Simulation summary

| Compound | Space group | System | Functional | Remark | Result | expt. |
|---|---|---|---|---|---|---|
| Ir2MnAl | P4/mmm | - | r2SCAN meta-GGA | - | average Ir Bader charge -1.60 e; average Mn Bader charge 0.96 e; average Al Bader charge 2.23 e | - |
| CrSnO2 | P63/mmc | - | r²SCAN+U | - | root-mean-square displacement of Cr along one axis at 0 K 0.036 Å; root-mean-square displacement of Sn along one axis at 0 K 0.038 Å; root-mean-square displacement of O along one axis at 0 K 0.052 Å | - |
| WZ gallium arsenide | - | vanadium atom occupying a gallium lattice site | HSE06 hybrid DFT | - | (−/0) charge transition level above the VBM 1.11 eV; (−/0) charge transition level below the CBM 0.24 eV | GaAs (F-43m): defect level above the valence band 1.27 eV (for V, acceptor), defect level below the conduction band 0.14 eV (for V, V-related electron trap, V on Ga site, acceptor, DLTS) |
| monoclinic Pb<sub>2</sub>PuO<sub>5</sub> | C2/m | - | r2SCAN meta-GGA | - | energy above the convex hull 52 meV/atom; cohesive energy per atom 4.87 eV/atom; theoretical density 9.08 g/cm3; formation energy per atom including spin-orbit coupling -1.964 eV/atom | - |
| tetragonal MgAs<sub>2</sub> | I4<sub>1</sub>22 | sulfur atom occupying an arsenic lattice site | HSE06 hybrid DFT | further charges may be stable | (−/+) charge transition level above the VBM 1.29 eV; (−/+) charge transition level below the CBM 0.20 eV | - |
| orthorhombic iron(II) titanate | Cmcm | - | HSE06 hybrid DFT | - | computed electronic band gap 2.46 eV | - |
| triclinic Y<sub>2</sub>Te<sub>5</sub>O<sub>13</sub> | P-1 | - | r²SCAN+rVV10 shifted to the HSE06 gap | - | direct absorption edge (α = 1 μm⁻¹) 4.29 eV; computed absorption onset energy minus bandgap 0.09 eV; direct absorption edge (α = 10 μm⁻¹) 4.49 eV; absorption coefficient at 589 nm from direct transitions 0.00 per μm; photovoltaic efficiency limit of a 0.5 μm film from direct optical transitions 0.0 % | - |
| (111) L12 TiCo<sub>3</sub> surface | - | outermost layer TiCo<sub>3</sub>, subsurface TiCo<sub>3</sub> | r2SCAN meta-GGA | - | work function Φ 4.93 eV | - |